| Compound | Space group | System | Functional | Result | observed |
|---|---|---|---|---|---|
| AuIn2 | Fm-3m | +1% uniaxial strain along [001] | DFT-PBEsol | density 10.10 g/cc; average nearest-neighbor distance 2.835 Å; shortest center-to-vertex distance in the Au coordination polyhedron 2.835 Å; first-shell Au bond distance (max.) 2.835 Å; avg. transverse strain εT -0.437 % | unstrained AuIn2 (Fm-3m): density 10.3 g/cm³ |
| K8OF3 | R-3m | - | r²SCAN+rVV10 | density 1.68 g/cc; energy above the convex hull of competing phases 46 meV per atom; crystal binding energy relative to isolated atoms 2.81 eV atom⁻¹; DOS at EF 0.20 per eV per atom | - |